{"formula": "Y3Co4Ge4", "sg": "Immm", "xc": "r²SCAN", "magnetization [T]": 0.11, "spin polarization at E_F [%]": -17}
{"formula": "MnIn2PuO8", "sg": "Cmmm", "xc": "r²SCAN", "magnetization [T]": 0.40}
{"formula": "Y₃NbCo₈", "sg": "R3m", "xc": "r²SCAN", "magnetization [T]": 0.50, "spin polarization at E_F [%]": -34}
{"formula": "monoclinic LuNiO₃", "xc": "r²SCAN", "magnetization [T]": 0.23}
{"formula": "LaCu₂Si", "sg": "P6₃/mmc", "xc": "r²SCAN", "magnetization [T]": 0.087, "spin polarization at E_F [%]": -31}
{"formula": "Ni₄CoPdSe₈", "sg": "F4̄3m", "xc": "r²SCAN", "magnetization [T]": 0.012, "spin polarization at E_F [%]": -48}
{"formula": "BaN₂F", "sg": "Pmmn", "xc": "r²SCAN", "magnetization [T]": 0.17, "spin polarization at E_F [%]": 100}
{"formula": "Cs8PaO6", "sg": "R-3", "xc": "r2SCAN+rVV10", "magnetization [T]": 0.016, "spin polarization at E_F [%]": 1}
{"formula": "YCoRh", "sg": "Imma", "xc": "r²SCAN", "magnetization [T]": 0.41, "spin polarization at E_F [%]": -45}
{"formula": "U₂Np₃ScP₆", "sg": "C2/m", "xc": "r²SCAN", "magnetization [T]": 0.72, "spin polarization at E_F [%]": 60}
{"formula": "AgFeCr₄Se₈", "sg": "F4̄3m", "xc": "r²SCAN", "magnetization [T]": 0.27}
{"formula": "Ag₇RhF₁₂", "sg": "R3̄", "xc": "r²SCAN", "magnetization [T]": 0.078, "spin polarization at E_F [%]": -91}
{"formula": "MnSn₄", "sg": "I4/mmm", "xc": "r²SCAN", "magnetization [T]": 0.33, "spin polarization at E_F [%]": 11}
{"formula": "Mn₂GaSe₄", "sg": "Fd3̄m", "xc": "r²SCAN", "magnetization [T]": 0.67, "spin polarization at E_F [%]": 91}
{"formula": "Ba₂Ti₂O₅", "sg": "Pmmm", "xc": "r2SCAN+U", "magnetization [T]": 0.048, "spin polarization at E_F [%]": 53}
{"formula": "Sc₂MnSi", "sg": "Amm2", "xc": "r²SCAN", "magnetization [T]": 0.41, "spin polarization at E_F [%]": -43}
{"formula": "CrTi₃Sn₂(PO₄)₆", "sg": "R3", "xc": "r2SCAN+U", "magnetization [T]": 0.099}
{"formula": "NaTlNpBr6", "sg": "P-31c", "xc": "r2SCAN+rVV10", "magnetization [T]": 0.11}
{"formula": "Pu₂Rh₃Ga", "sg": "R3̄m", "xc": "r²SCAN", "magnetization [T]": 1.11, "spin polarization at E_F [%]": 57}
{"formula": "Co2Rh5Pt5", "sg": "C2/m", "xc": "r²SCAN", "magnetization [T]": 0.62, "spin polarization at E_F [%]": -4}
{"formula": "K₃CePu₂O₉", "sg": "Cm", "xc": "r²SCAN", "magnetization [T]": 0.24}
{"formula": "Hf2Mo", "sg": "I4/mmm", "xc": "r²SCAN", "magnetization [T]": 0.11, "spin polarization at E_F [%]": 13}
{"formula": "Sc₃Co₂Pd", "sg": "P4/mmm", "xc": "r²SCAN", "magnetization [T]": 0.11, "spin polarization at E_F [%]": 52}
{"formula": "ScNbNi₁₄", "sg": "P4/mmm", "xc": "r²SCAN", "magnetization [T]": 0.40, "spin polarization at E_F [%]": -80}
{"formula": "CsYPuI6", "sg": "P312", "xc": "r2SCAN+rVV10", "magnetization [T]": 0.16}
{"formula": "ScCrO₄", "sg": "I4₁/amd", "xc": "r²SCAN", "magnetization [T]": 0.17, "spin polarization at E_F [%]": 100}
{"formula": "Sr₃US₇", "sg": "Imm2", "xc": "r2SCAN+rVV10", "magnetization [T]": 0.085}
{"formula": "PuCl₆", "sg": "R3̄", "xc": "r2SCAN+rVV10", "magnetization [T]": 0.12}
{"formula": "LiPu₃Br₈", "sg": "R3̄m", "xc": "r2SCAN+rVV10", "magnetization [T]": 0.51, "spin polarization at E_F [%]": 100}
{"formula": "Ni₂CrSe₆", "sg": "C2/m", "xc": "r2SCAN+rVV10", "magnetization [T]": 0.17, "spin polarization at E_F [%]": 20}
{"formula": "Ti₆MnSe₂", "sg": "P6̄2m", "xc": "r²SCAN", "magnetization [T]": 0.20, "spin polarization at E_F [%]": -14}
{"formula": "RbNa₂NpI₆", "sg": "R3", "xc": "r2SCAN+U", "magnetization [T]": 0.11}